Simulation summary

Compound; Space group; Method; Absorption coefficient at 350 nm [per μm]
SbOI; P2_1; r²SCAN with independent particles and HSE06's gap; 24.34